formula	space group	method	remark	result
hexagonal YPd<sub>2</sub>Mg<sub>3</sub>	P6/mmm	r2SCAN	-	unit cell volume 119.8 Å³; number of atoms in the cell 6
triclinic ZrMo<sub>2</sub>O<sub>5</sub>	P1	r2SCAN	-	unit cell volume 760.3 Å³; number of formula units Z 8
monoclinic FeCuSb<sub>6</sub>	C2/m	r2SCAN	-	unit cell volume 785.6 Å³; number of formula units Z 4
VCrH3	P4/nmm	r2SCAN	-	unit cell volume (10 atoms) 75.50 Å³
monoclinic InSbS<sub>2</sub>Se	P2<sub>1</sub>/m	optB88-vdW	-	unit cell volume 275.2 Å³; number of atoms in the cell 10
rhombohedral GeC	R-3m	PET-OMat-S (machine-learned potential)	-	unit cell volume (hexagonal axes) 150.8 Å³; number of atoms in the cell 12; volume per atom 12.57 Å³
BaZn2P2	P-3m1	LDA	-	unit cell volume 103.8 Å³; number of atoms in the cell 5; volume per atom 20.76 Å³
orthorhombic CaHf<sub>2</sub>Ir<sub>2</sub>	Fmmm	LDA	-	unit cell volume 416.6 Å³; number of formula units Z 4
Ga5NSb4	P4/mmm	LDA	-	unit cell volume (10 atoms) 208.8 Å³
KLaSe2	P-3m1	r2SCAN	-	unit cell volume 132.1 Å³; number of atoms in the cell 4
monoclinic Na<sub>4</sub>LiRuO<sub>4</sub>	C2	PBEsol	-	unit cell volume (Z = 2) 268.3 Å³
monoclinic Pt<sub>5</sub>Cu<sub>7</sub>	C2/m	PET-OMat-S (machine-learned potential)	-	unit cell volume 325.7 Å³; number of formula units Z 2; volume per atom 13.57 Å³
monoclinic Tl<sub>2</sub>Hg<sub>3</sub>Se<sub>4</sub>	C2/c	HSE06+D3	-	unit cell volume (Z = 4) 957.2 Å³
tetragonal CsCuF<sub>3</sub>	P4/mbm	SevenNet-0 (machine-learned potential)	-	unit cell volume (10 atoms) 174.9 Å³
WC-type NbN	-	SevenNet-0 (machine-learned potential)	-	unit cell volume 22.17 Å³; number of atoms in the cell 2; volume per atom 11.09 Å³
triplite-type LiFe(SO<sub>4</sub>)F	-	r2SCAN+U	-	unit cell volume (64 atoms) 711.0 Å³; volume per atom 11.11 Å³
rock salt YBi	Fm-3m	PBEsol	-	unit cell volume 242.5 Å³; number of formula units Z 4; volume per atom 30.32 Å³
monoclinic ZrWSe<sub>4</sub>	P2/m	rev-vdW-DF2	-	unit cell volume (6 atoms) 132.8 Å³
Cs2AgSbCl6 double perovskite	Fm-3m	r2SCAN0	-	unit cell volume (40 atoms) 1225 Å³; volume per atom 30.62 Å³
rhombohedral ZnCr(BO<sub>3</sub>)<sub>2</sub>	R-3	r2SCAN+U	-	unit cell volume (hexagonal axes) 264.0 Å³; number of atoms in the cell 30; volume per atom 8.800 Å³
rhombohedral ordered Si<sub>0.5</sub>Ge<sub>0.1</sub>Sn<sub>0.4</sub>	R3m	PET-MAD-S 1.6 (machine-learned potential)	-	unit cell volume (hexagonal axes) 783.1 Å³; number of atoms in the cell 30; volume per atom 26.10 Å³
WMoTe4	Pmn21	PBE+D3(BJ)	-	unit cell volume 293.8 Å³; number of formula units Z 2
monoclinic Co<sub>2</sub>NiAg	P2<sub>1</sub>/m	HSE06	doubtful: the cell isn't fully relaxed	unit cell volume 110.6 Å³; number of atoms in the cell 8
AlNaRb2Sb2	Ibam, no. 72	PBE	-	unit cell volume 855.4 Å³; number of formula units Z 4; volume per atom 35.64 Å³